DFT results

AlBi2GaSn (P42/mmc, No. 131) by AM05 → conventional cell volume 258.3 Å³, number of formula units Z 2, volume per atom 25.83 Å³
NiSn4Y2 (Amm2, No. 38) by r²SCAN → conventional cell volume 334.5 Å³, number of atoms in the cell 14, volume per atom 23.89 Å³
InN5Zr3 (Cm, No. 8) by r²SCAN → conventional cell volume (18 atoms) 252.2 Å³
β-quartz germanium dioxide by PET-OMAD-S (machine-learned potential) → conventional cell volume (9 atoms) 147.8 Å³
Cu5MgO6 (Cm, No. 8) by GGA-PBE → conventional cell volume (Z = 2) 282.6 Å³, volume per atom 11.77 Å³
Al3LiP4Zn (P-42m, No. 111) by r2SCANh → conventional cell volume 168.8 Å³, number of atoms in the cell 9
GeNi2Pd2Sn (C2/m, No. 12) by GGA-PBEsol → conventional cell volume 347.2 Å³, number of atoms in the cell 24
delafossite CuScO2 (R-3m) by GGA-PBEsol → conventional cell volume (hexagonal axes) 150.3 Å³, number of formula units Z 3
Br4FeHg (P-42c, No. 112) by r2SCAN+U+rVV10 → conventional cell volume 378.2 Å³, number of formula units Z 2, volume per atom 31.52 Å³
PdPt3SiGe3 (Pm) by GGA-PBE → conventional cell volume (8 atoms) 132.7 Å³
P2S6Ti (Fdd2, No. 43) by r²SCAN → conventional cell volume 1897 Å³, number of atoms in the cell 72, volume per atom 26.35 Å³
NbTe6W2 (Cm, No. 8) by rVV10 → conventional cell volume (Z = 2) 484.9 Å³
MgP (P-6m2, No. 187) by PET-MAD-S 1.6 (machine-learned potential) → conventional cell volume 75.51 Å³, number of atoms in the cell 4
hexagonal nickel selenide by GGA-PBE → conventional cell volume 62.00 Å³, number of atoms in the cell 4
chalcopyrite copper indium diselenide by PET-MAD-S 1.6 (machine-learned potential) → conventional cell volume 393.4 Å³, number of atoms in the cell 16
LaNSc2Se2 (P-3m1, No. 164) by mBEEF → conventional cell volume (Z = 1) 114.8 Å³, volume per atom 19.14 Å³
Cd5PbTe6 (R3, No. 146) by optPBE-vdW → conventional cell volume (hexagonal axes, Z = 3) 1388 Å³
NiAs-type aluminum arsenide by r²SCAN → conventional cell volume 72.27 Å³, number of atoms in the cell 4, volume per atom 18.07 Å³
InRh2Ti (Fm-3m, No. 225) by PBEsol+D3(BJ)-ATM → conventional cell volume 238.6 Å³, number of formula units Z 4, volume per atom 14.91 Å³
Rh2SnV (I4/mmm, No. 139) by PET-OMat-S (machine-learned potential) → conventional cell volume 123.4 Å³, number of atoms in the cell 8
Ge2MgN4Sn (Cm, No. 8) by r²SCAN → conventional cell volume 215.0 Å³, number of formula units Z 2
Ba2InLi6 (P-3m1, No. 164) by WC → conventional cell volume (9 atoms) 252.4 Å³
Cd4MgO5 (P63mc, No. 186) by PET-MAD-S 1.6 (machine-learned potential) → conventional cell volume 307.5 Å³, number of formula units Z 2
Sn6P3Se4S2 (C2/m) by rev-vdW-DF2 → conventional cell volume 715.8 Å³, number of atoms in the cell 30, volume per atom 23.86 Å³
chalcopyrite magnesium silicon arsenide (I-42d, No. 122) by HSE → conventional cell volume 373.2 Å³, number of formula units Z 4, volume per atom 23.32 Å³
Mo4MgGeC2 (P-6m2) by GGA-PBEsol → conventional cell volume 108.7 Å³, number of formula units Z 1
CaHPZn (R-3m, No. 166) by GGA-PBEsol → conventional cell volume (hexagonal axes) 386.6 Å³, number of formula units Z 6
C11H21NO7 (P21, No. 4) by r2SCAN+rVV10 → conventional cell volume 649.6 Å³, number of atoms in the cell 80
rock-salt yttrium arsenide by r²SCAN → conventional cell volume (8 atoms) 197.3 Å³
C4PdRb2 (P-3m1, No. 164) by r2SCAN+rVV10 → conventional cell volume 188.4 Å³, number of formula units Z 1, volume per atom 26.91 Å³
BiNi2Y5 (I4/mcm, No. 140) by r²SCAN → conventional cell volume (Z = 4) 801.0 Å³, volume per atom 25.03 Å³
barium hexafluoroplatinate (BaPtF6) (R-3m, No. 166) by HSE → conventional cell volume (hexagonal axes, Z = 3) 360.2 Å³